| compound | symmetry | method | remark | result |
|---|---|---|---|---|
| rocksalt indium(III) nitride | Fm-3m | MS2 | - | unit cell volume (8 atoms) 100.0 Å³; volume per atom 12.51 Å³ |
| Si3Te4 | C2/m | r2SCAN meta-GGA | - | unit cell volume 368.3 Å³; number of atoms in the cell 14 |
| GeSiO4 | C2221 | DFT (PBEsol) | - | unit cell volume 351.3 Å³; number of formula units Z 4 |
| NiCu6 | C2/m | MEAM (force field) | - | unit cell volume (14 atoms) 163.3 Å³ |
| NaSr2CoN3 | P21/m | r2SCAN meta-GGA | - | unit cell volume 255.8 Å³; number of formula units Z 2 |
| LuScF6 | I-4m2 | HSE06 hybrid DFT | - | unit cell volume (16 atoms) 273.8 Å³ |
| NiRu | P4/mmm | PET-OMat-S (machine-learned potential) | - | unit cell volume 24.67 Å³; number of formula units Z 1 |
| Ag2Ni3Mn3FePd(AsO4)2(PO4)4 | C2 | r2SCAN+U | - | unit cell volume 930.4 Å³; number of atoms in the cell 80 |
| BiThTe | P4/nmm | r2SCAN+rVV10 | - | unit cell volume (6 atoms) 186.5 Å³ |
| iron | Fm-3m | DFT (PBE) | doubtful | unit cell volume 42.11 Å³; number of atoms in the cell 4 |
| ZrMoS4 | P-6m2 | GFN1-xTB (tight binding) | doubtful: it relaxed to a cell whose proportions differ from the given one's by over 8% | unit cell volume (Z = 1) 116.8 Å³; volume per atom 19.47 Å³ |
| TaNbW2 | P2/m | r2SCAN+SOC | - | unit cell volume (4 atoms) 67.07 Å³ |
| BaLa2Co3O9 | P-3 | r2SCAN+U | - | unit cell volume 174.3 Å³; number of formula units Z 1 |
| Bi2BrCl5 | P1 | DFT (PBE) | - | unit cell volume 332.2 Å³; number of formula units Z 1; volume per atom 41.52 Å³ |
| CdSnBr6 | R-3 | DFT (PBEsol) | - | unit cell volume (hexagonal axes, 24 atoms) 698.7 Å³ |
| Fe4ZnGa3 | R-3m | r2SCAN meta-GGA | doubtful | unit cell volume (hexagonal axes, Z = 3) 311.4 Å³; volume per atom 12.97 Å³ |
| Sn3S2Se2Te2 | P3m1 | BEEF-vdW | - | unit cell volume (9 atoms) 271.0 Å³ |
| Li2MgBr4 | Cmmm | r2SCAN+rVV10 | - | unit cell volume 322.3 Å³; number of atoms in the cell 14 |
| titanite-type CaAlTaO5 | - | r2SCAN meta-GGA | - | unit cell volume (Z = 4) 402.9 Å³ |
| FeSi-type RuGe | - | BEEF-vdW | - | unit cell volume (Z = 4) 117.9 Å³ |
| Ag2GaAlO4 | I-4 | HSE12 | - | unit cell volume 210.0 Å³; number of atoms in the cell 16 |
| Cd2SeTe | P3m1 | MACE-MPA-0+D3(BJ) (machine-learned potential) | - | unit cell volume (4 atoms) 128.0 Å³ |
| HfSnGe3SiN8 | Pm | PET-MAD-S 1.6 (machine-learned potential) | - | unit cell volume (Z = 1) 186.2 Å³ |
| Na2ScReO6 | R-3 | r2SCAN meta-GGA | - | unit cell volume (hexagonal axes, Z = 3) 351.0 Å³ |
| WMo3Te8 | P-6m2 | rev-vdW-DF2 | - | unit cell volume 304.6 Å³; number of formula units Z 1 |
| GeTi2O6 | C2 | r2SCAN meta-GGA | - | unit cell volume 296.8 Å³; number of atoms in the cell 18; volume per atom 16.49 Å³ |
| Rb3Na2Lu5O10 | P-1 | r2SCAN meta-GGA | - | unit cell volume (20 atoms) 307.6 Å³ |
| HfTiNb2Ge8 | C222 | PET-OMat-S (machine-learned potential) | - | unit cell volume 402.5 Å³; number of atoms in the cell 24 |
| HgTa2O6 | P42/mnm | DFT (PBEsol) | - | unit cell volume 229.5 Å³; number of formula units Z 2 |
| Mg4SiGe3P2As6 | P1 | PET-OMat-S (machine-learned potential) | - | unit cell volume 390.6 Å³; number of formula units Z 1 |
| Mg4SSeTe2 | P-42m | DFT-LDA | - | unit cell volume 220.6 Å³; number of formula units Z 1 |
| PdNiGe | P4/nmm | r2SCAN-L | - | unit cell volume (Z = 2) 82.69 Å³ |